CrTi6O12 (space group P-1)
functional: r²SCAN+U
vibrational free energy (50 K): 73 meV/atom
vibrational free energy (100 K): 72 meV/atom
vibrational free energy (200 K): 66 meV/atom
vibrational free energy (298 K): 54 meV/atom
vibrational free energy (600 K): -20 meV/atom
vibrational free energy (1000 K): -173 meV/atom

KSrIrH6 (space group F-43m, No. 216)
functional: r²SCAN shifted to the HSE06 gap
onset of direct absorption at 10 per μm: 5.49 eV
direct absorption at 589 nm: 0.00 per μm
efficiency of an ideal solar cell 0.5 μm thick by direct absorption: 0.0 %

Co3AsO8 (space group C2/m)
functional: r²SCAN+U shifted to the HSE06 gap
refractive index at long wavelengths: 2.50
electronic permittivity: 6.24
refractive index at 589 nm: 2.73
birefringence at long wavelengths: 0.160
birefringence at 589 nm: 0.225
onset of direct absorption at 1 per μm: 2.66 eV

YIrH3 (space group Cmcm)
functional: DFT (r2SCAN)
interband ε2 (3 eV): 11
interband ε2 (5 eV): 7.0